r²SCAN+rVV10 and r²SCAN gives SrSn3Se4 in Pm, #6 a mean longitudinal optical phonon energy of 19 meV.
r2SCAN gives Dion–Jacobson CsBa2Nb3O10 a mean longitudinal optical phonon energy of 63 meV.
r2SCAN gives MgGa2O4 (magnesium gallium oxide) in R3m, #160 a mean longitudinal optical phonon energy of 80 meV.
r²SCAN+rVV10 and r²SCAN predicts that ordered W0.25Mo0.75TeSe in P3m1, #156 has a mean longitudinal optical phonon energy of 31 meV.
r2SCAN gives SrSnN2 in I-42d, #122 a mean longitudinal optical phonon energy of 53 meV.
r2SCAN gives KGa3 in I-4m2 a mean longitudinal optical phonon energy of 14 meV.
r2SCAN predicts that pyrochlore Tl2Pt2O7 has a mean longitudinal optical phonon energy of 30 meV.
r2SCAN predicts that LaMoN3 in R3c has a mean longitudinal optical phonon energy of 67 meV.